At the HSE06 with spin–orbit coupling level, CdS/ZnS0.3125Te0.6875 on InP(001) shows a conduction band discontinuity ΔE<sub>c</sub> (positive if higher in the second layer) of 0.889 eV, a valence band discontinuity ΔE<sub>v</sub> (positive if higher in the first layer) of -1.23 eV, a calculated band gap E<sub>g</sub> of the first layer of 2.09 eV and a calculated band gap E<sub>g</sub> of the second layer of 1.75 eV. According to HSE06 with spin–orbit coupling, the interface of ZnO with Mg<sub>x</sub>Zn<sub>1−x</sub>O (x = 0.3125), coherently strained to (0001)-oriented GaN has a conduction band discontinuity ΔE<sub>c</sub> (positive if higher in the second layer) of 0.417 eV, a calculated band gap E<sub>g</sub> of the first layer of 2.459 eV and a calculated band gap E<sub>g</sub> of the second layer of 3.141 eV. At the HSE06 with spin–orbit coupling level, the interface of Zn<sub>0.375</sub>Mg<sub>0.625</sub>Se<sub>0.625</sub>Te<sub>0.375</sub> with Zn<sub>x</sub>Cd<sub>1−x</sub>Se (x = 0.375), coherently strained to (001)-oriented InP shows a conduction band discontinuity ΔE<sub>c</sub> (positive if higher in the second layer) of -0.941 eV, a valence band discontinuity ΔE<sub>v</sub> (positive if higher in the first layer) of 0.130 eV, a calculated band gap E<sub>g</sub> of the first layer of 2.430 eV and a calculated band gap E<sub>g</sub> of the second layer of 1.618 eV. According to HSE06 with spin–orbit coupling, the interface of AlP with AlAs, coherently strained to (110)-oriented GaAs has a conduction band discontinuity ΔE<sub>c</sub> (positive if higher in the second layer) of 0.287 eV, a valence band discontinuity ΔE<sub>v</sub> (positive if higher in the first layer) of -0.366 eV, a calculated band gap E<sub>g</sub> of the first layer of 2.05 eV and a calculated band gap E<sub>g</sub> of the second layer of 1.97 eV. According to HSE06 with spin–orbit coupling, the interface of Zn<sub>x</sub>Cd<sub>1−x</sub>Se (x = 0.8125) with In<sub>0.3125</sub>Ga<sub>0.6875</sub>As<sub>0.625</sub>P<sub>0.375</sub>, coherently strained to (110)-oriented Ge (remark: this method failed a lab check: barrier for electrons) has a conduction band discontinuity ΔE<sub>c</sub> (positive if higher in the second layer) of 0.043 eV. At the HSE06 with spin–orbit coupling level, GaAs0.5625P0.4375/In0.25Al0.75As0.9375P0.0625 on GaAs(001) shows a conduction band discontinuity ΔE<sub>c</sub> (positive if higher in the second layer) of -0.094 eV, a valence band discontinuity ΔE<sub>v</sub> (positive if higher in the first layer) of 0.229 eV, a calculated band gap E<sub>g</sub> of the first layer of 1.672 eV and a calculated band gap E<sub>g</sub> of the second layer of 1.807 eV. At the HSE06 with spin–orbit coupling level, the interface of Si<sub>1−x</sub>Sn<sub>x</sub> (x = 0.03125) with Si<sub>1−x</sub>Ge<sub>x</sub> (x = 0.9375), coherently strained to (001)-oriented Si<sub>0.25</sub>Ge<sub>0.75</sub> shows a conduction band discontinuity ΔE<sub>c</sub> (positive if higher in the second layer) of 0.671 eV, a valence band discontinuity ΔE<sub>v</sub> (positive if higher in the first layer) of -0.551 eV, a calculated band gap E<sub>g</sub> of the first layer of 0.659 eV and a calculated band gap E<sub>g</sub> of the second layer of 0.778 eV. According to a dielectric-dependent hybrid with spin–orbit coupling, the interface of SrSnO<sub>3</sub> with LaAl<sub>x</sub>Sc<sub>1−x</sub>O<sub>3</sub> (x = 0.25), coherently strained to (001)-oriented AgTaO<sub>3</sub> (remark: this method failed a lab check: barrier for electrons) has a conduction band discontinuity ΔE<sub>c</sub> (positive if higher in the second layer) of 2.480 eV.